In the lab, unstrained CaWO4 (scheelite, I41/a) shows a refractive index of 1.918 (at 589 nm). calcium tungsten oxide (CaWO4) in P2/c (+1.6% biaxial strain in (100), no Poisson relaxation) was studied in HSE06+BSE, where its ground-state direct-exciton binding energy equals 1.378 eV, its photon energy of the first optically allowed exciton resonance equals 3.661 eV and its RI at 589 nm (incl. excitons) equals 2.111.
CaLa2O4 in Fd-3m was studied in HSE06+BSE (remark: doubtful), where its ground-state direct-exciton binding energy equals 0.593 eV and its RI at 589 nm (incl. excitons) equals 2.003.
In experiments on La2Si2O7 (phase not stated), the refractive index is 1.752 (at 589 nm, least principal value). Within HSE06+BSE, lanthanum pyrosilicate (La2Si2O7) in C2/m (remark: doubtful) is found to have a ground-state direct-exciton binding energy of 0.750 eV and a RI at 589 nm (incl. excitons) of 1.833.
Within G0W0+BSE, carbon diselenide (CSe2) in Pna21 is found to have a ground-state direct-exciton binding energy of 1.581 eV, a photon energy of the first optically allowed exciton resonance of 3.140 eV and a RI at 589 nm (incl. excitons) of 2.127.
Within HSE06+BSE, C3H6N8 in P-1 is found to have a ground-state direct-exciton binding energy of 1.129 eV, a photon energy of the first optically allowed exciton resonance of 4.174 eV and a RI at 589 nm (incl. excitons) of 1.920.
CaGeS2O8 in R-3m was studied in HSE06+BSE, where its ground-state direct-exciton binding energy equals 0.736 eV, its photon energy of the first optically allowed exciton resonance equals 4.537 eV and its RI at 589 nm (incl. excitons) equals 1.946.
Within G0W0+BSE, BiNS2F6 in Cmmm ([100]–[010] shear strain: +2.25%) is found to have a ground-state direct-exciton binding energy of 3.044 eV and a photon energy of the first optically allowed exciton resonance of 4.523 eV.
Within HSE06+BSE, zirconium(IV) molybdate (ZrMo2O8) in P-3m1 (uniaxially strained by -1% along [1-100]) is found to have a ground-state direct-exciton binding energy of 1.238 eV, a photon energy of the first optically allowed exciton resonance of 3.669 eV and a RI at 589 nm (incl. excitons) of 2.097.
Within HSE06+BSE, Na2SnTeO6 in R3 (uniaxially strained by -1% along [0001]) is found to have a ground-state direct-exciton binding energy of 0.858 eV and a RI at 589 nm (incl. excitons) of 1.913.
wurtzite-derived Mg2PN3 (uniaxially strained by +1.2% along [010]) was studied in HSE06+BSE, where its ground-state direct-exciton binding energy equals 0.611 eV and its RI at 589 nm (incl. excitons) equals 2.111.
Within HSE06+BSE, hexagonal gadolinium(III) oxide in P-3m1 (biaxially strained by +1% in the (10-10) plane) (remark: doubtful) is found to have a ground-state direct-exciton binding energy of 0.778 eV.
n-butane (C4H10) (-3.6% biaxial strain in (001), no Poisson relaxation) was studied in HSE06+BSE, where its ground-state direct-exciton binding energy equals 1.818 eV, its photon energy of the first optically allowed exciton resonance equals 7.423 eV and its RI at 589 nm (incl. excitons) equals 1.673.